Simulation summary

Compound & Space group & Theory & Formation energy [eV/atom] \\
\hline
SnTe2Zn & R3m & DFT (LDA) & -0.19 \\
AuBa2BrO2 & R-3m & BEEF-vdW & -2.17 \\